Compound	Space group	Case	Functional	Remark	Association energy for Fermi energy at the conduction band edge (positive means attraction) [eV]
α-Al2O3	R-3c	Cl on O's site next to Ge on Al's site	HSE06	the host may rearrange around Cl_O(-1); some electrons of Ge_Al(-3) may be the host's own	1.58
diamond (carbon)	-	substitutional P neighboring substitutional Sn	HSE06	P_C–Sn_C(-1) may not be converged	-0.88